Computed values

Pb3SnMgTe5 in R3m, uniaxial [11-20] strain of -2% / N12-SX / calculated E_g: 0.76 eV
C14H22O8P2S2 in P-1 / r²SCAN+rVV10 / avg. Bader vol. (C): 11.2 Å^3 / avg. Bader vol. (H): 5.3 Å^3 / avg. Bader vol. (P): 3.5 Å^3 / avg. Bader vol. (O): 17.7 Å^3 / avg. Bader vol. (S): 17.1 Å^3